When LaY4Bi5 (Immm) is calculated with r2SCAN+rVV10, the La-site V<sub>zz</sub> is -3.09 ×10²¹ V/m², the electric field gradient asymmetry η at the lanthanum nucleus is 0.15, the magnitude of e²qQ/h at the La site is 15.4 MHz and the highest La NQR frequency is 3.29 MHz.
We ran r2SCAN+U on rubidium silver neptunium chloride (RbAgNpCl<sub>6</sub>) (No. 163) and found that its Cl-site V<sub>zz</sub> is -4.88 ×10²¹ V/m², its electric field gradient asymmetry η at the chlorine nucleus is 0.63, its magnitude of e²qQ/h at the Cl site is 9.64 MHz and its highest Cl NQR frequency is 5.13 MHz.
When CaY<sub>2</sub>Al<sub>2</sub> intermetallic (No. 127) is calculated with r2SCAN, the Ca-site V<sub>zz</sub> is 3.01 ×10²¹ V/m², the electric field gradient asymmetry η at the calcium nucleus is 0.00, the magnitude of e²qQ/h at the Ca site is 2.97 MHz, the highest Ca NQR frequency is 0.636 MHz, the Y-site V<sub>zz</sub> is 6.95 ×10²¹ V/m² and the electric field gradient asymmetry η at the yttrium nucleus is 0.28.
We ran r2SCAN+rVV10 on TaSe<sub>2</sub>S (No. 63) and found that its Ta-site V<sub>zz</sub> is 13.3 ×10²¹ V/m², its electric field gradient asymmetry η at the tantalum nucleus is 0.02, its magnitude of e²qQ/h at the Ta site is 1021 MHz, its highest Ta NQR frequency is 219 MHz, its Se-site V<sub>zz</sub> is 14.1 ×10²¹ V/m² and its electric field gradient asymmetry η at the selenium nucleus is 0.94.
We ran r2SCAN+rVV10 on cesium potassium mercury bromide (CsK<sub>2</sub>Hg<sub>2</sub>Br<sub>7</sub>) (No. 139) and found that its Cs-site V<sub>zz</sub> is 1.54 ×10²¹ V/m², its electric field gradient asymmetry η at the cesium nucleus is 0.00, its magnitude of e²qQ/h at the Cs site is 0.128 MHz, its highest Cs NQR frequency is 0.027 MHz, its K-site V<sub>zz</sub> is -0.68 ×10²¹ V/m² and its electric field gradient asymmetry η at the potassium nucleus is 0.00.
When HfZrAg<sub>4</sub> intermetallic (No. 123) is calculated with r2SCAN, the Hf-site V<sub>zz</sub> is 10.5 ×10²¹ V/m², the electric field gradient asymmetry η at the hafnium nucleus is 0.00, the magnitude of e²qQ/h at the Hf site is 855 MHz, the highest Hf NQR frequency is 183 MHz, the Zr-site V<sub>zz</sub> is 4.13 ×10²¹ V/m² and the electric field gradient asymmetry η at the zirconium nucleus is 0.00.
When calcium gallium iridium oxide (CaGaIrO<sub>6</sub>) (No. 163) is calculated with r2SCAN, the Ca-site V<sub>zz</sub> is -1.27 ×10²¹ V/m², the electric field gradient asymmetry η at the calcium nucleus is 0.59, the magnitude of e²qQ/h at the Ca site is 1.26 MHz, the highest Ca NQR frequency is 0.259 MHz, the Ga-site V<sub>zz</sub> is 1.89 ×10²¹ V/m² and the electric field gradient asymmetry η at the gallium nucleus is 0.58.
When ScAgGa<sub>2</sub> intermetallic (No. 123) is calculated with r2SCAN, the Sc-site V<sub>zz</sub> is -0.16 ×10²¹ V/m², the electric field gradient asymmetry η at the scandium nucleus is 0.00, the magnitude of e²qQ/h at the Sc site is 0.862 MHz, the highest Sc NQR frequency is 0.185 MHz, the Ag-site V<sub>zz</sub> is 0.49 ×10²¹ V/m² and the electric field gradient asymmetry η at the silver nucleus is 0.00.
We ran r2SCAN on yttrium platinum phosphide (YPt<sub>3</sub>P) (No. 107) and found that its Y-site V<sub>zz</sub> is 2.39 ×10²¹ V/m², its electric field gradient asymmetry η at the yttrium nucleus is 0.00, its P-site V<sub>zz</sub> is -2.43 ×10²¹ V/m² and its electric field gradient asymmetry η at the phosphorus nucleus is 0.00.
We ran r2SCAN+U on sodium molybdenum fluoride (Na<sub>2</sub>MoF<sub>5</sub>) (No. 15) and found that its Na-site V<sub>zz</sub> is -0.62 ×10²¹ V/m², its electric field gradient asymmetry η at the sodium nucleus is 0.69, its magnitude of e²qQ/h at the Na site is 1.56 MHz, its highest Na NQR frequency is 0.842 MHz, its Mo-site V<sub>zz</sub> is 9.78 ×10²¹ V/m² and its electric field gradient asymmetry η at the molybdenum nucleus is 0.35.
We ran r2SCAN on gadolinium cadmium aluminum sulfide (Gd<sub>3</sub>CdAlS<sub>7</sub>) (No. 173) and found that its Al-site V<sub>zz</sub> is -0.18 ×10²¹ V/m², its electric field gradient asymmetry η at the aluminum nucleus is 0.00, its magnitude of e²qQ/h at the Al site is 0.638 MHz and its highest Al NQR frequency is 0.191 MHz.
We ran r2SCAN+U+rVV10 on cesium lead cobalt bromide (CsPbCo<sub>2</sub>Br<sub>8</sub>) (No. 148) and found that its Cs-site V<sub>zz</sub> is 1.80 ×10²¹ V/m², its electric field gradient asymmetry η at the cesium nucleus is 0.00, its magnitude of e²qQ/h at the Cs site is 0.150 MHz, its highest Cs NQR frequency is 0.032 MHz, its Pb-site V<sub>zz</sub> is -1.03 ×10²¹ V/m² and its electric field gradient asymmetry η at the lead nucleus is 0.00.
We ran r2SCAN on Sc<sub>5</sub>PdAg<sub>4</sub> intermetallic (No. 123) and found that its Pd-site V<sub>zz</sub> is -0.83 ×10²¹ V/m², its electric field gradient asymmetry η at the palladium nucleus is 0.00, its magnitude of e²qQ/h at the Pd site is 13.2 MHz and its highest Pd NQR frequency is 3.96 MHz.
When In15SnO24 (R-3) is calculated with r2SCAN, the Sn-site V<sub>zz</sub> is 7.29 ×10²¹ V/m² and the electric field gradient asymmetry η at the tin nucleus is 0.00.
When ScZr2ZnO (P4/mmm) is calculated with r2SCAN, the O-site V<sub>zz</sub> is -1.16 ×10²¹ V/m², the electric field gradient asymmetry η at the oxygen nucleus is 0.00, the magnitude of e²qQ/h at the O site is 0.718 MHz and the highest O NQR frequency is 0.215 MHz.
We ran r2SCAN on Cu2GaAlSe2S2 (C2) and found that its Ga-site V<sub>zz</sub> is 0.86 ×10²¹ V/m², its electric field gradient asymmetry η at the gallium nucleus is 0.11, its magnitude of e²qQ/h at the Ga site is 3.55 MHz, its highest Ga NQR frequency is 1.78 MHz, its Al-site V<sub>zz</sub> is 0.29 ×10²¹ V/m² and its electric field gradient asymmetry η at the aluminum nucleus is 0.17.
We ran r2SCAN on ScCr<sub>2</sub>Pd<sub>9</sub> intermetallic (No. 123) and found that its Sc-site V<sub>zz</sub> is -0.11 ×10²¹ V/m², its electric field gradient asymmetry η at the scandium nucleus is 0.00, its magnitude of e²qQ/h at the Sc site is 0.598 MHz and its highest Sc NQR frequency is 0.128 MHz.
When cesium rubidium magnesium chloride (Cs<sub>3</sub>Rb<sub>3</sub>MgCl<sub>8</sub>) (No. 166) is calculated with r2SCAN+rVV10, the Cs-site V<sub>zz</sub> is -9.25 ×10²¹ V/m², the electric field gradient asymmetry η at the cesium nucleus is 0.93, the magnitude of e²qQ/h at the Cs site is 0.767 MHz, the highest Cs NQR frequency is 0.149 MHz, the Rb-site V<sub>zz</sub> is 4.72 ×10²¹ V/m² and the electric field gradient asymmetry η at the rubidium nucleus is 0.49.
When strontium yttrium osmium oxide (Sr<sub>2</sub>YOsO<sub>6</sub>) (No. 14) is calculated with r2SCAN, the Sr-site V<sub>zz</sub> is -4.34 ×10²¹ V/m², the electric field gradient asymmetry η at the strontium nucleus is 0.53, the magnitude of e²qQ/h at the Sr site is 32.0 MHz, the highest Sr NQR frequency is 5.21 MHz, the Y-site V<sub>zz</sub> is 0.92 ×10²¹ V/m² and the electric field gradient asymmetry η at the yttrium nucleus is 0.52.
When lead copper protactinium sulfide (Pb<sub>2</sub>CuPaS<sub>5</sub>) (No. 36) is calculated with r2SCAN, the Cu-site V<sub>zz</sub> is 3.85 ×10²¹ V/m², the electric field gradient asymmetry η at the copper nucleus is 0.93, the magnitude of e²qQ/h at the Cu site is 20.5 MHz, the highest Cu NQR frequency is 11.6 MHz, the Pa-site V<sub>zz</sub> is 22.9 ×10²¹ V/m² and the electric field gradient asymmetry η at the protactinium nucleus is 0.28.
We ran r2SCAN on MgZnAl (P-62m) and found that its Mg-site V<sub>zz</sub> is -0.18 ×10²¹ V/m², its electric field gradient asymmetry η at the magnesium nucleus is 0.17, its magnitude of e²qQ/h at the Mg site is 0.864 MHz, its highest Mg NQR frequency is 0.258 MHz, its Al-site V<sub>zz</sub> is 0.42 ×10²¹ V/m² and its electric field gradient asymmetry η at the aluminum nucleus is 0.31.
When RaAs3 (C2/m) is calculated with r2SCAN+rVV10, the Ra-site V<sub>zz</sub> is -10.0 ×10²¹ V/m² and the electric field gradient asymmetry η at the radium nucleus is 0.23.
When scandium gold antimonide (Sc<sub>5</sub>Au<sub>2</sub>Sb) (No. 140) is calculated with r2SCAN, the Sb-site V<sub>zz</sub> is -8.12 ×10²¹ V/m², the electric field gradient asymmetry η at the antimony nucleus is 0.00, the magnitude of e²qQ/h at the Sb site is 107 MHz and the highest Sb NQR frequency is 32.0 MHz.
We ran r2SCAN on ScNiBN (No. 129) and found that its N-site V<sub>zz</sub> is -2.06 ×10²¹ V/m², its electric field gradient asymmetry η at the nitrogen nucleus is 0.00, its magnitude of e²qQ/h at the N site is 1.02 MHz and its highest N NQR frequency is 0.765 MHz.
We ran r2SCAN+rVV10 on cesium potassium gallium chloride (CsKGa<sub>2</sub>Cl<sub>8</sub>) (No. 148) and found that its Cs-site V<sub>zz</sub> is -3.93 ×10²¹ V/m², its electric field gradient asymmetry η at the cesium nucleus is 0.00, its magnitude of e²qQ/h at the Cs site is 0.326 MHz, its highest Cs NQR frequency is 0.070 MHz, its K-site V<sub>zz</sub> is -0.023 ×10²¹ V/m² and its electric field gradient asymmetry η at the potassium nucleus is 0.00.
We ran r2SCAN on strontium tin oxide (Sr<sub>2</sub>SnO<sub>4</sub>) (No. 64) and found that its Sr-site V<sub>zz</sub> is -5.43 ×10²¹ V/m², its electric field gradient asymmetry η at the strontium nucleus is 0.38, its magnitude of e²qQ/h at the Sr site is 40.0 MHz, its highest Sr NQR frequency is 6.59 MHz, its Sn-site V<sub>zz</sub> is -7.30 ×10²¹ V/m² and its electric field gradient asymmetry η at the tin nucleus is 0.21.
We ran r2SCAN on CaMg<sub>11</sub>Al intermetallic (No. 12) and found that its Ca-site V<sub>zz</sub> is 0.67 ×10²¹ V/m², its electric field gradient asymmetry η at the calcium nucleus is 0.58, its magnitude of e²qQ/h at the Ca site is 0.662 MHz, its highest Ca NQR frequency is 0.137 MHz, its Al-site V<sub>zz</sub> is -0.87 ×10²¹ V/m² and its electric field gradient asymmetry η at the aluminum nucleus is 0.22.
We ran r2SCAN+U on radium europium nickel oxide (RaEu<sub>2</sub>NiO<sub>5</sub>) (No. 71) and found that its Ra-site V<sub>zz</sub> is -26.0 ×10²¹ V/m², its electric field gradient asymmetry η at the radium nucleus is 0.92, its Ni-site V<sub>zz</sub> is -10.7 ×10²¹ V/m², its electric field gradient asymmetry η at the nickel nucleus is 0.03, its magnitude of e²qQ/h at the Ni site is 41.8 MHz and its highest Ni NQR frequency is 20.9 MHz.
We ran r2SCAN on YScSi<sub>2</sub>O<sub>7</sub> (No. 5) and found that its Si-site V<sub>zz</sub> is 2.24 ×10²¹ V/m² and its electric field gradient asymmetry η at the silicon nucleus is 0.48.
When C<sub>4</sub>H<sub>4</sub>CuN<sub>2</sub>O<sub>4</sub>Re (No. 14) is calculated with r2SCAN+rVV10, the Cu-site V<sub>zz</sub> is -8.99 ×10²¹ V/m², the electric field gradient asymmetry η at the copper nucleus is 0.86, the magnitude of e²qQ/h at the Cu site is 47.8 MHz, the highest Cu NQR frequency is 26.7 MHz, the Re-site V<sub>zz</sub> is 6.97 ×10²¹ V/m² and the electric field gradient asymmetry η at the rhenium nucleus is 0.74.
When scandium iron gallium carbide (ScFe<sub>2</sub>GaC) (No. 63) is calculated with r2SCAN, the Ga-site V<sub>zz</sub> is -7.82 ×10²¹ V/m², the electric field gradient asymmetry η at the gallium nucleus is 0.36, the magnitude of e²qQ/h at the Ga site is 32.3 MHz, the highest Ga NQR frequency is 16.5 MHz, the C-site V<sub>zz</sub> is -2.66 ×10²¹ V/m² and the electric field gradient asymmetry η at the carbon nucleus is 0.09.
When Sr3Ni2Ga3 (C2/m) is calculated with r2SCAN, the Ni-site V<sub>zz</sub> is 3.51 ×10²¹ V/m², the electric field gradient asymmetry η at the nickel nucleus is 0.01, the magnitude of e²qQ/h at the Ni site is 13.7 MHz and the highest Ni NQR frequency is 6.87 MHz.